Computed values

Cs<sub>2</sub>KNpF<sub>6</sub> [R-3m, rhombohedral] by r2SCAN+U -> depth of the other spin channel's band edge below the valence band maximum 5.07 eV, absolute difference between majority- and minority-spin CBM energies 0.10 eV
alpha-EuB<sub>2</sub>O<sub>4</sub> by r2SCAN meta-GGA -> depth of the other spin channel's band edge below the valence band maximum 5.23 eV, absolute difference between majority- and minority-spin CBM energies 0.21 eV
Ba3CoO4 [C2/c] by r2SCAN+U -> depth of the other spin channel's band edge below the valence band maximum 0.16 eV, absolute difference between majority- and minority-spin CBM energies 0.08 eV
BaMn<sub>3</sub>Fe<sub>3</sub>O<sub>11</sub> [Cmcm, orthorhombic] by r2SCAN+U -> depth of the other spin channel's band edge below the valence band maximum 1.02 eV, absolute difference between majority- and minority-spin CBM energies 0.51 eV
V<sub>2</sub>OF<sub>5</sub> [Pc, monoclinic] by r2SCAN+U -> depth of the other spin channel's band edge below the valence band maximum 2.78 eV, absolute difference between majority- and minority-spin CBM energies 1.11 eV
CsBe<sub>2</sub>TiF<sub>8</sub> [P-1, triclinic] by r2SCAN+U -> depth of the other spin channel's band edge below the valence band maximum 3.44 eV, absolute difference between majority- and minority-spin CBM energies 0.67 eV
Cs3Mn4P12O36 [Cm] by r2SCAN+U -> depth of the other spin channel's band edge below the valence band maximum 0.14 eV, absolute difference between majority- and minority-spin CBM energies 2.46 eV
Cs2RbOsO4 [C2] by r2SCAN meta-GGA -> depth of the other spin channel's band edge below the valence band maximum 1.47 eV, absolute difference between majority- and minority-spin CBM energies 0.25 eV